{"compound": "monoclinic Fe₂K₃S₄", "space_group": "P2₁/m, No. 11", "method": "r2SCAN meta-GGA", "total spin moment [μB/formula unit]": 0.00}
{"compound": "monoclinic VNbTi₂O₈", "space_group": "P2/m, No. 10", "method": "AM05", "remark": "another spin order may be lower", "total spin moment [μB/formula unit]": 1.99}
{"compound": "LiLaOTe", "space_group": "P4/nmm", "method": "r²SCAN+rVV10", "total spin moment [μB/formula unit]": 0.00}
{"compound": "TiCrRe2", "space_group": "Fm-3m", "method": "r2SCAN meta-GGA", "total spin moment [μB/formula unit]": 0.00}
{"compound": "orthorhombic AlAsO₄", "space_group": "P2₁2₁2, No. 18", "method": "r2SCAN meta-GGA", "total spin moment [μB/formula unit]": 0.00}
{"compound": "ScCo2Sn", "space_group": "Fm-3m", "method": "r²SCAN+SOC", "remark": "other calculations of this phase find no net moment", "total spin moment [μB/formula unit]": 1.12}
{"compound": "monoclinic SnRbCs₃O₄", "space_group": "P2₁/c, No. 14", "method": "r2SCAN meta-GGA", "total spin moment [μB/formula unit]": 0.00}
{"compound": "orthorhombic VC₁₀N₂H₈F₃", "space_group": "I222, No. 23", "method": "r²SCAN+rVV10", "total spin moment [μB/formula unit]": 0.00}